Within HSE06 hybrid DFT, a Ca atom occupying a Hf lattice site (Ca_Hf) in m-HfO2 (remark: the host may rearrange around Ca_Hf(0)) is found to have a metastable transition level above valence band (0/-1) of 1.55 eV and a metastable transition level below conduction band (0/-1) of 4.13 eV.